DFT results

| Formula | Theory | Excess of the minimum direct energy gap over Eg (DFT, TASK functional) [eV] |
|---|---|---|
| tetragonal gamma-LiAlO2 | TASK | 0.00 |
| spinel-type Li2MoO4 | TASK | 0.07 |